Calculated properties

Calculations on orthorhombic Ca2AgZn (No. 38) with r2SCAN meta-GGA yield a mean Bader charge (Ca) of 1.33 e, a mean Bader charge (Ag) of -1.49 e and a mean Bader charge (Zn) of -1.17 e. With r2SCAN meta-GGA, we obtain for trigonal RbKCuF6 (No. 149) an electrons per atom (filled shells, F 2p) of 5.6 and a band centre from the valence band top (filled shells, F 2p) of -1.93 eV. With SCAN, we obtain for a Ru atom occupying a Si lattice site (Ru_Si) in cubic NiSi2 (No. 225) (1-in-16 replacement) a density of states within about 0.4 eV of the Fermi level of 0.348 states/eV per atom. With r2SCAN meta-GGA, we obtain for cubic perovskite SrSiO3 a mean on site force constant (Sr) of 209 N/m, a mean on site force constant (Si) of 339 N/m and a mean on site force constant (O) of 232 N/m. Calculations on Rh4Zn2GaSn (P4/mmm) with r2SCAN meta-GGA yield an electrons per atom (filled shells, Rh 4d) of 8.6, a band centre from the Fermi level (filled shells, Rh 4d) of -2.71 eV, an electrons per atom (filled shells, Zn 3d) of 10, a band centre from the Fermi level (filled shells, Zn 3d) of -7.49 eV, an electrons per atom (filled shells, Ga 4s) of 1.2 and a band centre from the Fermi level (filled shells, Ga 4s) of -7.64 eV. Calculations on a neutral In monovacancy (V_In) in orthorhombic InSb(P2O7)2 (No. 33) (indium-rich environment) with r2SCAN meta-GGA yield a unrelaxed formation energy of 12.80 eV and a change of net moment of 3 μB. With r2SCAN+rVV10, we obtain for orthorhombic BaLaAuTe2S (No. 63) an electron mass (along a) of 0.33 m_e, an electron mass (along c) of 0.67 m_e and an electron mass (along b) of 0.69 m_e. With Boltzmann equation in r2SCAN, we obtain for α-MgH2 (No. 136) (temperature: 300) a mean lattice thermal conductivity at 300 K by the Boltzmann equation in r2SCAN of 37.69 W/(m K), a lattice thermal conductivity in r2SCAN at 300 K in the worst direction of 32.6 W/(m K), a ratio of the best direction's lattice thermal conductivity to the worst's at 300 K by the Boltzmann equation in r2SCAN of 1.47, a mean width of the phonons, as a share of their frequency, at 300 K by the Boltzmann equation in r2SCAN of 0.92 % and a share of the lattice thermal conductivity that is tunnelling between modes at 300 K by the Boltzmann equation in r2SCAN of 0.38 %. With r2SCAN with HSE06 band edges, we obtain for an Al monovacancy (V_Al) in tetragonal Hf2Pd2AlSb (No. 122) (growth conditions giving the lowest defect formation energy) a formation energy with Fermi level at valence band top (charge +3) of 2.83 eV, a formation energy with Fermi level at valence band top (charge +2) of 2.89 eV, a formation energy with Fermi level at valence band top (charge +1) of 3.09 eV, a formation energy with Fermi level at valence band top (charge 0) of 3.41 eV, a formation energy with Fermi level at valence band top (charge -1) of 4.08 eV and a formation energy with Fermi level at valence band top (charge -2) of 4.84 eV. With MACE-MPA-0 (machine-learned potential), we obtain for monoclinic Ta6O (No. 12) a lowest optical phonon at the zone centre (negative if imaginary) of 88.64 cm⁻¹. With DFT (PBEsol), we obtain for rhombohedral MgIn2HfO6 (No. 148) (uniaxial [1-100] strain of -1.5%) (remark: doubtful) a hole mass (harmonic mean over directions) of 1.611 m_e. With HSE06 hybrid DFT, we obtain for orthorhombic YbBr2 (No. 58) a calculated least direct gap of 3.14 eV. Calculations on monoclinic VCoAs (No. 11) with r2SCAN meta-GGA yield a nearest neighbours (Co–As) of 2.28 Å and a nearest neighbours (V–As) of 2.49 Å. With r2SCAN meta-GGA, we obtain for SrLa2TiN4 (Cmcm) an elastic constant (C11) of 187 GPa, an elastic constant (C12) of 49.1 GPa, an elastic constant (C13) of 72.7 GPa, an elastic constant (C22) of 158 GPa, an elastic constant (C23) of 66.2 GPa and an elastic constant (C33) of 202 GPa. With r2SCAN meta-GGA, we obtain for tetragonal Ti2NiPdCu2Ga2 (No. 115) a quadrupole coupling size (Ni) of 1.37 MHz, a highest NQR line (Ni) of 0.686 MHz, a field gradient Vzz (Pd) of -0.37 ×10²¹ V/m², a field gradient's asymmetry (Pd) of 0.00, a quadrupole coupling size (Pd) of 5.89 MHz and a highest NQR line (Pd) of 1.77 MHz. With r2SCAN meta-GGA, we obtain for ScHfZr (I4mm) a width of hyperbolic range of 0.00 eV and a mean interband ε2 from 800 to 2500 nm of 39.